{"formula": "Ni4Nb2O9", "sg": "Pbcn, #60", "xc": "r2SCAN, with faces that a learned potential relaxed and DFT didn't", "formation energy of a 5 nm nanoparticle from MLIP-relaxed slabs (no DFT relaxation) [eV/atom]": -1.872}